Sb2SeTe2 [R3m], 2D sheet, thickness 1 layer / PET-OMAD-S+D3(BJ) (machine-learned potential) / cleaving energy: 0.81 J/m2
SnSSe [Cm], 2D sheet, 2-layer slab / PBE+D3(BJ) / cleaving energy: 0.35 J/m2
α-tin(II) oxide [P4/nmm], 2D sheet, thickness 1 layer / PBE+D3(BJ) / cleaving energy: 0.55 J/m2
BiSbTe3 [R3m], sheet, 3 layers / PBE+D3(BJ) / cleaving energy: 0.47 J/m2
ZrSnS4 [C2/m], sheet, 2 layers / rev-vdW-DF2 / cleaving energy: 0.30 J/m2
SnBiSbTe4 [R3m], sheet, 1 layer / rev-vdW-DF2 / cleaving energy: 0.34 J/m2
CuSnO2 [P4mm], 2D sheet, 3-layer slab / PBE+D3(BJ) / cleaving energy: 0.38 J/m2
ε-indium(II) selenide, 2D sheet, 2-layer slab / LDA / cleaving energy: 0.16 J/m2
Hf2TaS2Se4 [Cm], 2D sheet, 2-layer slab / PBE+D3(BJ) / cleaving energy: 0.49 J/m2
2H-tungsten(IV) telluride, 2D sheet, 3-layer slab / rev-vdW-DF2 / cleaving energy: 0.38 J/m2
ScSbSe2Te [R3m], 2D sheet, 3-layer slab / PBE+D3(BJ) / cleaving energy: 0.60 J/m2
MoSSe [P-3m1], 2D sheet, thickness 1 layer / CHGNet 0.3.0+D3(BJ) (machine-learned potential) / cleaving energy: 0.49 J/m2
InGaSSe [P3m1], 2D sheet, thickness 1 layer / PET-OMat-S+D3(BJ) (machine-learned potential) / cleaving energy: 0.29 J/m2
1T-cobalt ditelluride, 2D sheet, thickness 1 layer / PBE+D2 / cleaving energy: 0.80 J/m2
Bi2Sb4Te9 [C2/m], 2D sheet, 2-layer slab / PET-OMat-S+D3(BJ) (machine-learned potential) / cleaving energy: 0.40 J/m2
InGaSeTe [P3m1], sheet, 1 layer / PBE+D3(BJ) / cleaving energy: 0.25 J/m2